[r2SCAN meta-GGA] Zr3Ir2Zn (Pmma) (remark: elastically unstable): elastic tensor component C11 = 260 GPa, elastic tensor component C12 = 101 GPa, elastic tensor component C13 = 144 GPa, elastic tensor component C22 = 260 GPa, elastic tensor component C23 = 99.1 GPa, elastic tensor component C33 = 221 GPa
[r2SCAN meta-GGA] MgNaRbP2O7 (Pna21, orthorhombic): average QTAIM charge of Rb = 0.90 e, average QTAIM charge of Na = 0.90 e, average QTAIM charge of Mg = 1.78 e, average QTAIM charge of P = 3.86 e, average QTAIM charge of O = -1.61 e
[PBEsol+U] AgEuSeF (P4/nmm, tetragonal): magnetization M = 1.8 Bohr magnetons per atom
[r2SCAN+U] MnHfSnO6 (manganese hafnium tin oxide) (P42nm, tetragonal), at T = 600 K: phonon frequency below which 50% of the heat is carried for a grain size of 100 nm = 91 cm-1, phonon frequency below which 90% of the heat is carried for a grain size of 100 nm = 257 cm-1
[r2SCAN+rVV10] Ba4SrLa3Te8 (barium strontium lanthanum telluride) (R-3m, rhombohedral): principal EFG component Vzz at the Sr site = 0.51 ×10²¹ V/m², EFG asymmetry (Sr) = 0.00, magnitude of CQ(Sr) = 3.78 MHz, highest ν_NQR(Sr) = 0.630 MHz, principal EFG component Vzz at the La site = 0.68 ×10²¹ V/m², EFG asymmetry (La) = 0.18
[r2SCAN meta-GGA] intermetallic Pd4AuGa (Cmmm, orthorhombic): reflectivity at 450 nm = 51 %, reflectivity at 550 nm = 57 %, reflectivity at 633 nm = 63 %, reflectivity at 650 nm = 65 %
[GGA-PBEsol] CdZn2Se3 (cadmium zinc selenide) (P3m1, trigonal): min. optical phonon freq. at Γ (imag. as negative) = 25.63 cm-1, lattice thermal conductivity (κxx + κyy + κzz)/3 at 300 K = 5.314 W/m-K, in-plane (⊥ c) lattice thermal conductivity at 300 K = 5.819 W/m-K, average κL at 300 K (isotopically pure) = 5.460 W/m-K
[PET-OMAD-S (machine-learned potential)] SiSn (P63mc), -2% biaxial strain in the (0001) plane (remark: without LO-TO splitting): highest optical phonon frequency at Γ = 350 cm-1